First-principles data

* AlB2-type LuB<sub>2</sub>: AM05 cell volume V 32.64 Å³, number of formula units Z 1, volume per atom 10.88 Å³